Computed values

According to r²SCAN, Rb2AuBr (No. 225) has a unit cell volume of 564.6 Å³ and a number of formula units Z of 4.
At the r²SCAN level, Zr12In2BiSb (No. 202) shows a unit cell volume of 1448 Å³ and a number of atoms in the cell of 64.
At the r²SCAN level, D019 Fe3Sn shows a unit cell volume (8 atoms) of 113.4 Å³ and a volume per atom of 14.17 Å³.
At the r²SCAN level, YCu4Be (No. 187) shows a unit cell volume (6 atoms) of 84.12 Å³.
According to PBE+D3(BJ), Al3Sb (No. 139) has a unit cell volume of 152.6 Å³ and a number of formula units Z of 2.
According to optB88-vdW, FeSi-type osmium monosilicide (No. 198) has a unit cell volume of 111.7 Å³, a number of atoms in the cell of 8 and a volume per atom of 13.96 Å³.
At the rVV10 level, Bi2Se2Te (No. 12) shows a unit cell volume of 319.3 Å³ and a number of formula units Z of 2.
According to revTPSS, TiW4Ru5 (No. 123) has a unit cell volume (Z = 1) of 144.1 Å³.
According to PBE, WTaCuAl5 (P4/mmm) has a unit cell volume (8 atoms) of 122.4 Å³ and a volume per atom of 15.30 Å³.
At the HSE06 level, silver selenide (No. 224) shows a unit cell volume (Z = 2) of 185.1 Å³.
At the r²SCAN level, CsNpBS4 (No. 11) shows a unit cell volume of 343.3 Å³ and a number of formula units Z of 2.
According to r²SCAN+U, ZrV2O6 (No. 60) has a unit cell volume of 370.1 Å³ and a number of atoms in the cell of 36.
At the r²SCAN level, La3Mg7Cu4 (No. 12) shows a unit cell volume of 629.4 Å³, a number of formula units Z of 2 and a volume per atom of 22.48 Å³.
At the r²SCAN level, Ti4VN (No. 36) shows a unit cell volume (Z = 4) of 350.9 Å³ and a volume per atom of 14.62 Å³.
At the SCAN+rVV10 level, SbPSe (No. 129) shows a unit cell volume (6 atoms) of 136.2 Å³.
At the r²SCAN level, SrLaCuGe3 (No. 69) shows a unit cell volume of 1109 Å³ and a number of atoms in the cell of 48.
According to rev-vdW-DF2, PbSnI4 (No. 166) has a unit cell volume (hexagonal axes, 18 atoms) of 749.8 Å³ and a volume per atom of 41.66 Å³.
According to rVV10, carbon dioxide (No. 136) (remark: doubtful: two programs disagree under rVV10) has a unit cell volume (Z = 2) of 83.75 Å³.
At the r²SCAN level, Ru5Rh (C2/m) shows a unit cell volume of 324.6 Å³, a number of formula units Z of 4 and a volume per atom of 13.52 Å³.
According to BLYP, chalcopyrite CuGaTe2 (I-42d) has a unit cell volume of 485.6 Å³ and a number of atoms in the cell of 16.
According to PET-OMAD-S (machine-learned potential), Hg3Zn2STe4 (R3m) has a unit cell volume (hexagonal axes) of 902.7 Å³ and a number of formula units Z of 3.
According to SevenNet-0 (machine-learned potential), Ti2Co3Ga (No. 194) has a unit cell volume of 155.4 Å³ and a number of atoms in the cell of 12.
At the PBE0 level, Pb8Ge7WF48 (No. 2) shows a unit cell volume (64 atoms) of 1042 Å³.
At the HSE06 level, Ba3Al3NbSi2O14 (No. 150) shows a unit cell volume (Z = 1) of 318.6 Å³.